With r2SCAN, we obtain for the N-P pair (Nᵢ–P_Si) in 4H-carborundum (P6₃mc, No. 186) (remark: N_i can rearrange into a lower defect) a binding energy (positive if they attract) (P_Si(+1) + N_i(+1) → P_Si–N_i(+2)) of -0.22 eV, a binding energy (positive if they attract) (P_Si(+1) + N_i(0) → P_Si–N_i(+1)) of 0.51 eV and a binding energy (positive if they attract) (P_Si(+1) + N_i(-1) → P_Si–N_i(0)) of 1.00 eV.
With HSE06, we obtain for As on Ge's site next to Si on Ge's site in rutile GeO2 (P42/mnm) a binding energy (positive if they attract) (As_Ge(+1) + Si_Ge(0) → As_Ge–Si_Ge(+1)) of 0.02 eV and a binding energy (positive if they attract) (As_Ge(-1) + Si_Ge(0) → As_Ge–Si_Ge(-1)) of 0.22 eV.
Calculations on Ba on Hf's site next to a vacancy of O in monoclinic HfO2 (P21/c) with HSE06 (remark: the host may rearrange around Ba_Hf(0)) yield a binding energy (positive if they attract) (between neutral defects) of 7.45 eV.
With HSE06, we obtain for the N-C pair (NO–CSi) in α-quartz silicon(IV) oxide (remark: C_Si–N_O(+2) has rearranged away from the named sites) a binding energy (positive if they attract) (C_Si(+1) + N_O(+1) → C_Si–N_O(+2)) of 1.75 eV.
With HSE06, we obtain for the Mg-Ge pair (MgIn–GeIn) in c-diindium trioxide (remark: the host may rearrange around Mg_In(+1)) a binding energy (positive if they attract) (Fermi level at the host's own trapped hole's level) of -0.06 eV.
Calculations on the vacancy-Zn pair (VIn–ZnGa) in indium gallium zinc oxide (P2/m, No. 10) (an ordered alloy) with HSE06 (remark: the host may rearrange around Zn_Ga–v_In(-1); Zn_Ga–v_In can rearrange into a lower defect) yield a binding energy (positive if they attract) (Fermi level at mid-gap) of 0.04 eV.
With HSE06, we obtain for the Li-vacancy pair (Liᵢ–V_Si) in diamond cubic elemental silicon a binding energy (positive if they attract) (Fermi level at the valence band's top) of 0.26 eV.
With r2SCAN, we obtain for the P-Be pair (PN–BeGa) in wurtzite gallium mononitride (P6₃mc, No. 186) (remark: Be_Ga–P_N can rearrange into a lower defect) a binding energy (positive if they attract) (Be_Ga(0) + P_N(+1) → Be_Ga–P_N(+1)) of 1.31 eV, a binding energy (positive if they attract) (Be_Ga(0) + P_N(0) → Be_Ga–P_N(0)) of 1.16 eV and a binding energy (positive if they attract) (Be_Ga(-1) + P_N(0) → Be_Ga–P_N(-1)) of 0.35 eV.
Calculations on the Be-B pair (BeB–BN) in h-boron nitride (P6₃/mmc, No. 194) with r2SCAN (remark: B_N–Be_B(+1) may not be converged; B_N(+1) may not be converged) yield a binding energy (positive if they attract) (B_N(+1) + Be_B(0) → B_N–Be_B(+1)) of 3.11 eV.
Calculations on the Cl-Ca pair (ClO–CaZr) in monoclinic zirconium(IV) oxide with r2SCAN (remark: the host may rearrange around Ca_Zr–Cl_O(+1); the host may rearrange around Ca_Zr(0)) yield a binding energy (positive if they attract) (Ca_Zr(0) + Cl_O(+1) → Ca_Zr–Cl_O(+1)) of 0.91 eV.
With r2SCAN, we obtain for the Sn-C pair (SnGe–CSi) in zinc-blende Si₀.₅Ge₀.₅ (an ordered alloy) (remark: C_Si–Sn_Ge(0) can rearrange into a lower defect; C_Si(0) can rearrange into a lower defect; Sn_Ge(0) can rearrange into a lower defect) a binding energy (positive if they attract) (C_Si(0) + Sn_Ge(0) → C_Si–Sn_Ge(0)) of 0.37 eV.
With r2SCAN, we obtain for the vacancy-Te pair (VIn–TeAs) in CuAu-I ordered In₀.₅Ga₀.₅As (an ordered alloy) (remark: v_In can rearrange into a lower defect) a binding energy (positive if they attract) (Te_As(+1) + v_In(-1) → Te_As–v_In(0)) of 0.83 eV and a binding energy (positive if they attract) (Te_As(+1) + v_In(-2) → Te_As–v_In(-1)) of 1.08 eV.
With r2SCAN, we obtain for Si on Al's site next to Y on Al's site in wurtzite AlN (P63mc) a binding energy (positive if they attract) (Si_Al(+1) + Y_Al(0) → Si_Al–Y_Al(+1)) of 0.13 eV and a binding energy (positive if they attract) (Si_Al(-1) + Y_Al(0) → Si_Al–Y_Al(-1)) of 0.57 eV.
Calculations on the Ti-Li pair (TiMg–LiMg) in magnesium monoxide (Fm-3m, No. 225) with HSE06 yield a binding energy (positive if they attract) (Li_Mg(-1) + Ti_Mg(+2) → Li_Mg–Ti_Mg(+1)) of 0.99 eV, a binding energy (positive if they attract) (Li_Mg(-1) + Ti_Mg(+1) → Li_Mg–Ti_Mg(0)) of 0.54 eV and a binding energy (positive if they attract) (Li_Mg(-1) + Ti_Mg(0) → Li_Mg–Ti_Mg(-1)) of 0.08 eV.
With PBE0, we obtain for the vacancy-Si pair (VZr–SiHf) in ordered Hf₀.₅Zr₀.₅O₂ (Pc, No. 7) (an ordered alloy) (remark: the host may rearrange around Si_Hf–v_Zr(-1); Si_Hf–v_Zr can rearrange into a lower defect; the host may rearrange around v_Zr(-1); v_Zr can rearrange into a lower defect) a binding energy (positive if they attract) (Si_Hf(0) + v_Zr(-1) → Si_Hf–v_Zr(-1)) of 0.95 eV.
With r2SCAN, we obtain for the H-Sn pair (Hᵢ–Sn_In) in zinc-blende indium monophosphide (F-43m, No. 216) a binding energy (positive if they attract) (Sn_In(+1) + H_i(+1) → Sn_In–H_i(+2)) of -0.29 eV and a binding energy (positive if they attract) (Sn_In(+1) + H_i(-1) → Sn_In–H_i(0)) of 0.80 eV.